DFT results

compound	space group	case	theory	remark	result
NaClO2F2	Cmcm, No. 63	-	DFT (r2SCAN)	-	electron mass (along a) 1.2 m_e; electron mass (along c) 21 m_e
tetragonal In(101)/cubic Cr(110), fit 3	-	-	r2SCAN+rVV10	-	work of separation 2.57 J/m²; shortest distance across 2.78 Å; contact potential -0.859 eV
ZnMgSe2	P-4m2, No. 115	Se vacancy	r2SCAN+rVV10 with HSE06 band edges	-	zero phonon line (electron capture at charge +1) 1.51 eV; relaxation energy (electron capture at charge +1) 1.16 eV; mean phonon energy (electron capture at charge +1) 16 meV; lower bound on the Huang Rhys factor (electron capture at charge +1) 75.0; classical barrier to nonradiative capture (electron capture at charge +1) 0.03 eV
LaZr2Ga2	I4/mmm	-	DFT (r2SCAN)	-	plasma frequency 3.89 eV; rms Fermi velocity 4.35 ×10⁵ m/s; resistivity times mean free path 15.3 ×10⁻¹⁶ Ω m²; lowest plasma frequency 3.63 eV; highest plasma frequency 4.36 eV; resistivity times mean free path along best axis 12.8 ×10⁻¹⁶ Ω m²
Hg2MgTe3	Cc, No. 9	-	r2SCAN+SOC	The undoped crystal's own electrons and holes change the coefficient by 10 μV/K or more up to 10¹⁸ per cm³ at 600 K and up to 10¹⁹ at 900 K, and the second set's often at heavier doping and lower temperature too. Those values, of which some even have their sign reversed, hang on the gap, and on giving electrons and holes the same relaxation time. r2SCAN usually makes a gap too narrow. HSE06 gives these bands a gap of 0.77 eV	undoped conductivity over relaxation time (300 K) 0.00016 ×10¹⁸ per Ω m s; undoped conductivity over relaxation time (600 K) 0.037 ×10¹⁸ per Ω m s; undoped conductivity over relaxation time (900 K) 0.28 ×10¹⁸ per Ω m s
BaMg2Sn2	I4/mmm	-	DFT (r2SCAN)	-	permittivity at 633 nm (ε1) 11; permittivity at 633 nm (ε2) 22
CrBa3N3	P63/m, No. 176	u: 7.0, double counting: following, bands: pbesol, kelvin: 600	PBEsol+DMFT at 600 K with U = 7 eV	-	magnetic ions' share of the states at the poorer edge of the gap by DMFT, taken as 0 if there is no gap or a wide band sets it 0.00 %
Cd5SeTe4	I-4	-	PET-MAD-S 1.6 (machine-learned potential)	-	volume 34 Å³ per atom